Computed values

| Compound | Symmetry | Theory | Result |
|---|---|---|---|
| urea (CH4ON2) | P-421m | GGA-PBE | density 1.26 g/cm³; energy above competing phases -3 meV/atom; cohesive energy 4.35 eV/atom |
| MgCoSi | Cmcm | r²SCAN | density 4.71 g/cm³; states at Fermi level 0.51 per eV per atom |